Within DFT (r2SCAN), BaPaTaO6 in P-31c is found to have a volume of the unit cell (Z = 2) of 308.9 Å³.
GdRe3B2 in P6/mmm was studied in DFT (r2SCAN), where its conventional cell volume (Z = 1) equals 83.34 Å³.
tetragonal Zr$_2$GeSiS$_2$ in P$\bar{4}$m2, No. 115 was studied in BLYP, where its unit-cell volume (6 atoms) equals 111.3 Å³ and its volume per atom equals 18.55 Å³.
Within vdW-DF-C09, orthorhombic WVC$_2$ in Pmm2, No. 25 is found to have a unit cell volume of 39.17 Å³, a number of atoms in the cell of 4 and a volume per atom of 9.793 Å³.
tetragonal CoPt in I4$_1$/amd, No. 141 was studied in DFT (PBE), where its unit cell volume (Z = 4) equals 108.3 Å³.
Within DFT (r2SCAN), orthorhombic Y$_2$Cu$_2$Al in Cmmm, No. 65 is found to have a cell volume of 202.2 Å³ and a number of formula units Z of 2.
Within r2SCAN+D3(BJ), monoclinic Re$_4$S$_4$SeTe$_3$ in Pm, No. 6 is found to have a unit-cell volume (12 atoms) of 250.2 Å³ and a volume per atom of 20.85 Å³.
tetragonal Cu$_2$CoBr$_4$ in I$\bar{4}$2m, No. 121 was studied in DFT (r2SCAN), where its volume of the conventional unit cell (14 atoms) equals 351.1 Å³ and its volume per atom equals 25.08 Å³.